First-principles data

compound & space group & system & method & result \\
\hline
Hf3Ta2NbC6 & P3m1 & Zr substitutional on Hf (ZrHf) (site 2 of 3), 1 in 9 & HSEsol & density of states within about 0.4 eV of the Fermi energy 0.202 states/eV per atom \\
Ba2LaRh9 & R-3m & - & r2SCAN meta-GGA & stiffness coefficient c11 178 GPa; stiffness coefficient c12 104 GPa; stiffness coefficient c13 88.5 GPa; stiffness coefficient c33 200 GPa; stiffness coefficient c44 35.7 GPa; stiffness coefficient c14 14.9 GPa \\